Computed values

Task: estimate the DFT (r2SCAN) result for Li2SiGe3As6 (P1, #1).
Answer: average DOS within approximately ±0.4 eV of the Fermi level 0.065 states/eV per atom, arithmetic mean of the Voigt and Reuss shear moduli 27.54 GPa, modulus of elasticity (Hill average) 69.99 GPa, energy relative to the composition-weighted average of LiGe2As3 and LiSi2As3 in their Imm2 forms -0.107 meV/atom, Poisson's ratio (Hill) 0.271 and longitudinal wave speed c_L in a polycrystal 4.494 km/s

Task: estimate the DFT (r2SCAN) result for a neutral Ge vacancy in Ti3Nb2Ge3 (P63/mcm) (32-atom cell).
Answer: average DOS within approximately ±0.4 eV of the Fermi level 0.715 states/eV per atom

Q: What does GAM give for Sn3Ge2 (I-4m2, #119)?
A: The average DOS within approximately ±0.4 eV of the Fermi level is 0.071 states/eV per atom.

Q: What does SOGGA give for a neutral Pt monovacancy (7-fold site) in La3Pt7Ag2 (C2/m, #12) (36-atom cell)?
A: The average DOS within approximately ±0.4 eV of the Fermi level is 0.561 states/eV per atom.

Q: What does DFT (r2SCAN) give for a neutral Mn-on-Ni antisite (site 2 of 5) in MnNi14As (P4/mmm, #123) (32-atom cell)?
A: The average DOS within approximately ±0.4 eV of the Fermi level is 0.890 states/eV per atom, the spin polarization near the Fermi level is -59.14 %, the total magnetic moment per cell is 27.48 μB and the largest local magnetic moment (spin contribution) is 3.625 μB.

Task: estimate the mBEEF result for CoCu6Al7 (P2/m) (+1.5% biaxial strain in the (001) plane) (remark: doubtful: the k-mesh, or the interpolation on it, may be too coarse).
Answer: average DOS within approximately ±0.4 eV of the Fermi level 0.263 states/eV per atom

Q: What does DFT (PBEsol) give for Y6Zn4InGa (C2/m, #12)?
A: The average DOS within approximately ±0.4 eV of the Fermi level is 0.779 states/eV per atom, the arithmetic mean of the Voigt and Reuss shear moduli is 37.05 GPa, the modulus of elasticity (Hill average) is 93.97 GPa, the Poisson's ratio (Hill) is 0.268, the longitudinal wave speed c_L in a polycrystal is 4.407 km/s and the isotropic aggregate V_S is 2.481 km/s.

Task: estimate the DFT (r2SCAN) result for Ir on the Pt site in cubic Laves phase YbPt2 (1 in 16) (remark: doubtful).
Answer: average DOS within approximately ±0.4 eV of the Fermi level 4.239 states/eV per atom

Task: estimate the HSE12s result for a neutral S monovacancy (site 5 of 8) in a sheet of HfNbSn2S8 (36-atom cell).
Answer: average DOS within approximately ±0.4 eV of the Fermi level 0.191 states/eV per atom

Task: estimate the DFT (PBEsol) result for AgIn3 (Pm-3m, #221) (remark: doubtful).
Answer: average DOS within approximately ±0.4 eV of the Fermi level 0.406 states/eV per atom

Task: estimate the DFT (r2SCAN) result for W2Pt2AlCu (P21/m, #11) (-3% biaxial strain in the (001) plane).
Answer: average DOS within approximately ±0.4 eV of the Fermi level 0.432 states/eV per atom, strain-induced change in total energy 33.32 meV/atom and average in-plane normal stress (+ tensile, − compressive) -13.04 GPa

Q: What does hybrid DFT (HSE06) give for Ba2Ir3O9 (I23, #197)?
A: The average DOS within approximately ±0.4 eV of the Fermi level is 0.343 states/eV per atom.